DFT results

TiTaCN in R3m
functional: DFT (LDA)
conventional cell volume (hexagonal axes): 120.2 Å³
number of formula units Z: 3

CdBeSi2Se6 in C222
functional: r2SCAN+rVV10
conventional cell volume: 471.8 Å³
number of formula units Z: 2